{"formula": "F6 Ni1 Zr1", "sg": "Fm-3m", "xc": "MACE-MPA-0 (machine-learned potential)", "volume of the conventional unit cell [Å³]": 530.1, "number of atoms in the cell": 32}
{"formula": "Ca3 Mn4 O14 Sr3", "sg": "Cm", "xc": "r2SCAN", "volume of the conventional unit cell [Å³]": 553.0, "number of atoms in the cell": 48}
{"formula": "Ag1 Sb3", "sg": "Pm-3m", "xc": "PET-OMat-S (machine-learned potential)", "volume of the conventional unit cell (Z = 1) [Å³]": 102.5}
{"formula": "C8H24Al2N2", "sg": "P2_1/c", "xc": "LDA", "volume of the conventional unit cell [Å³]": 553.3, "number of formula units Z": 2}
{"formula": "Au3 Mg2 Y1", "sg": "P-3m1", "xc": "r2SCAN", "volume of the conventional unit cell (Z = 2) [Å³]": 236.9}
{"formula": "As4 In2 N3 Sb3", "sg": "P3m1", "xc": "rVV10", "volume of the conventional unit cell [Å³]": 265.5, "number of atoms in the cell": 12}
{"formula": "Ca", "sg": "Im-3m", "xc": "MEAM (force field)", "volume of the conventional unit cell [Å³]": 85.94, "number of atoms in the cell": 2}
{"formula": "Al3 La1 Rh1", "sg": "I4mm", "xc": "r2SCAN", "volume of the conventional unit cell [Å³]": 201.7, "number of atoms in the cell": 10, "volume per atom [Å³]": 20.17}
{"formula": "GdRh5Tl4", "sg": "P4/m", "xc": "r2SCAN", "volume of the conventional unit cell (10 atoms) [Å³]": 180.3, "volume per atom [Å³]": 18.03}
{"formula": "As2 Ga1 In1", "sg": "P4/mmm", "xc": "PBE", "volume of the conventional unit cell (4 atoms) [Å³]": 90.08}
{"formula": "F1 Mo2 O4", "sg": "C2/c", "xc": "r2SCAN+U", "volume of the conventional unit cell [Å³]": 443.5, "number of formula units Z": 4}
{"formula": "Br1 F2 Na1", "sg": "I-4m2", "xc": "PBE", "volume of the conventional unit cell [Å³]": 201.8, "number of atoms in the cell": 8}
{"formula": "As3 Sc4 Se1", "sg": "Cmmm", "xc": "HSE06", "volume of the conventional unit cell [Å³]": 325.3, "number of atoms in the cell": 16}
{"formula": "Hf1 O16 Si4 Ti1 Zr2", "sg": "P-4m2", "xc": "HSE06", "volume of the conventional unit cell [Å³]": 252.8, "number of formula units Z": 1, "volume per atom [Å³]": 10.53}
{"formula": "MgCd2Hg2Te5", "sg": "R3m", "xc": "PET-OMat-S (machine-learned potential)", "volume of the conventional unit cell (hexagonal axes, 30 atoms) [Å³]": 1086, "volume per atom [Å³]": 36.22}
{"formula": "Cu2FeSnSe4", "sg": "I-42m", "xc": "r2SCAN", "volume of the conventional unit cell [Å³]": 367.8, "number of formula units Z": 2}